Simulation summary

When a film of rhombohedral HgIn(112̄0) on cubic AlSb(111)B, fit 3 is calculated with r²SCAN+rVV10, the shortest film–substrate distance is 2.62 Å and the interface dipole (ID) is -0.513 eV.

We ran r²SCAN on trigonal Ir1 O6 Ru2 in P3̄m1 ((0001) in-plane biaxial strain of +1.6%) and found that its cell volume per atom is 9.6 A^3/atom.

When cubic In1 Ir1 Mn2 in F4̄3m is calculated with mBEEF (remark: not the ground state), the cell volume per atom is 15.7 A^3/atom.

When rhombohedral In1 S21 Si3 Y9 in R3 is calculated with r²SCAN + spin-orbit coupling, the r2SCAN-calculated gap including spin-orbit effects is 2.41 eV.

We ran r²SCAN on kieserite-type MgSeO₄·H₂O and found that its conduction-band effective mass is 0.56 m0.

When Pb substituting for Sr in alpha-SrCN2 in Pnma (1 in 8) is calculated with DD-r²SCANH, the calculated max. energy gap near E_F is 5.512 eV and the calculated occupied-unoccupied gap is 5.512 eV.

When a (110) slab of orthorhombic Al6 Fe1 in Cmcm (outermost layer Al, subsurface 2 Al) is calculated with r²SCAN, the mean in-plane tensile surface stress is 2.4 N/m.

We ran r²SCAN on trigonal Co6 Ho7 Sn23 in P3̄m1 and found that its ħω_p is 1.89 eV, its √⟨v_F²⟩ is 3.40 ×10⁵ m/s, its electrical resistivity times electron MFP is 52.8 ×10⁻¹⁶ Ω m², its min. plasma freq. is 1.70 eV, its largest principal plasma frequency is 2.22 eV and its resistivity–mean free path product along the best axis is 42.3 ×10⁻¹⁶ Ω m².

When monoclinic Al3 Ca3 Zn1 in C2/m is calculated with r²SCAN, the bandwidth of hyperbolic dispersion is 0.00 eV and the average imaginary part of the interband relative permittivity (800–2500 nm) is 31.

As measured, Li2SO4 (P21/c) has a density of 2.221 g/cm³ (α, monoclinic, 293 K). We ran r²SCAN+rVV10 on β-dilithium sulfate in P2₁/c and found that its ρ is 2.28 g/cm^3, its energy relative to competing phases is -135 meV/atom and its cohesive energy of the solid is 4.60 eV atom⁻¹.

When monoclinic Mg1 Na2 O8 P2 Sr1 in C2/c (300 K) is calculated with r²SCAN, the 100 × F_cubic/F_harmonic at classical thermal displacements is 14 and the off-diagonal contribution to lattice thermal conductivity in percent is 32.

When tetragonal C1 Mn1 Pd1 Sc2 in P4/mmm is calculated with r²SCAN, the formation energy is -0.62 eV atom⁻¹.

We ran r²SCAN+U on Rb2Np3ZrO12 in R-3m and found that its Np spin moment magnitude (with SOC) is 0.95 Bohr magnetons.

We ran r²SCAN on tetragonal Nb1 Ni4 P4 Zr4 in I4/m and found that its interband ε_2 at 3 eV is 14 and its interband ε_2 at 5 eV is 11.

We ran GFN1-xTB (tight binding) on white tin (elemental tin) ([001] axis strained uniaxially by -1.2%) and found that its E(ε) − E(0) is 2.707 meV/atom and its applied uniaxial stress (σ > 0 for tension) is -3.645 GPa.

When monoclinic Ag1 Ga1 Te3 Zn1 in Cm is calculated with HSE, the calculated minimum vertical gap between the valence and conduction bands is 0.93 eV and the calculated energy gap including spin-orbit interaction is 0.78 eV.

We ran r²SCAN on tetragonal Ca1 O8 Sr1 W2 in I4̄m2 and found that its E_hull is 63 meV/atom, its cohesive energy of the solid is 6.37 eV atom⁻¹, its ρ is 5.39 g/cm^3 and its formation energy with SOC is -2.812 eV atom⁻¹.

When a (110) slab of cubic C1 Zn3 Zr3 in Fd3̄m (outermost layer Zn, subsurface 2 Zr) is calculated with r²SCAN, the work function is 3.65 eV.

When trigonal Cr1 F6 Fe1 Na1 in P321 is calculated with r²SCAN+U, the mean net atomic charge of Na from Bader analysis is 0.91 e, the mean net atomic charge of Fe from Bader analysis is 1.62 e, the mean net atomic charge of Cr from Bader analysis is 2.06 e and the mean net atomic charge of F from Bader analysis is -0.76 e.

When fcc Au(100) on a monoclinic Y₂SiO₅(101̄) substrate is calculated with r²SCAN+rVV10 with HSE06 band edges (remark: this method failed a lab check: a barrier's change between two metals on one substrate), the electron Schottky barrier is 3.25 eV and the hole Schottky barrier is 3.31 eV.

We ran r²SCAN on monoclinic Be2 Se3 Zn1 in Cc and found that its shallow-donor binding energy in the hydrogenic effective-mass approximation is 87.3 meV, its donor Bohr radius is 9.9 Å and its static dielectric constant for point-charge screening is 8.3.

We ran r²SCAN+rVV10 on tetragonal Sb1 Sn5 Te4 in I4/m and found that its V_zz at the Sb nucleus is 7.40 ×10²¹ V/m², its EFG asymmetry parameter η at the Sb site is 0.00, its magnitude of the Sb quadrupole coupling constant is 97.1 MHz, its highest-frequency Sb NQR line is 29.1 MHz, its V_zz at the Te nucleus is 2.56 ×10²¹ V/m² and its EFG asymmetry parameter η at the Te site is 0.71.

When an iron-on-ruthenium substitution in cubic Ca1 H6 Mg1 Ru1 in F4̄3m (1 out of 4) is calculated with HSE, the lattice parameter a is 6.841 Å, the average nearest-neighbor distance at the 6-coordinate dopant site is 1.590 Å and the volume change per atom is -2.240 %.

We ran r²SCAN+SOC on a (001) slab of orthorhombic Ge1 Pt1 Zr1 in Pnma (d_slab = 3.8 Å) and found that its surface energy σ is 1.95 J/m².

When tetragonal Ru1 Ta1 in P4/mmm is calculated with r²SCAN, the shortest Ta–Ru bond length is 2.74 Å.

We ran r²SCAN+rVV10 on orthorhombic yttrium tritelluride (YTe₃) in Cmcm and found that its Y 4d partial density of states at the Fermi level per eV per Y atom is 0.037, its Te 5s partial density of states at the Fermi level per eV per Te atom is 0.017 and its Te 5p partial density of states at the Fermi level per eV per Te atom is 0.23.

When Cu5Sn in C2/m is calculated with r²SCAN, the shear modulus μ is 37.1 GPa, the modulus of elasticity in tension is 102 GPa, the ν is 0.38, the ρ is 9.19 g/cm^3, the inverse volume compressibility is 136 GPa and the universal elastic anisotropy index is 3.1.

We ran r²SCAN on orthorhombic Ir1 Mo1 Rh4 in Cmmm and found that its worst-axis resistivity scaling figure of merit ρ_0 × λ is 11.4 ×10⁻¹⁶ Ω m².

When tetragonal Cr1 Nb1 Ta4 in P4/mmm is calculated with r²SCAN, the real part of the relative permittivity at 633 nm is 0.59 and the ε_2 at 633 nm is 18.

When monoclinic Ca4 Cu1 Pt1 in C2/c is calculated with r²SCAN, the unscreened free-carrier plasma energy ħω_p is 3.02 eV, the minimum unscreened ħω_p over polarizations is 2.56 eV, the lowest plasmon frequency is 9.28 eV, the localized surface plasmon resonance quality factor −ε_1/ε_2 at 633 nm is 1.3, the α_s (opaque sample) is 32 % and the daylight transmittance of a 10 nm film is 52 %.

When hexagonal Cr1 Mo1 S2 Se2 in P6̄m2 is calculated with r²SCAN+rVV10, the B/G ratio is 1.56, the v_l is 4.05 km/s, the shear sound velocity is 2.38 km/s, the average speed of sound is 2.64 km/s, the Debye temp. is 295 K and the minimum lattice thermal conductivity is 0.69 W/m·K.

We ran r²SCAN on monoclinic C3 Cr2 Nb4 P3 in C2/c and found that its Nb 4d partial density of states at the Fermi level per eV per Nb atom is 0.52, its Cr 3d partial density of states at the Fermi level per eV per Cr atom is 0.77, its C 2p partial density of states at the Fermi level per eV per C atom is 0.11 and its P 3p partial density of states at the Fermi level per eV per P atom is 0.14.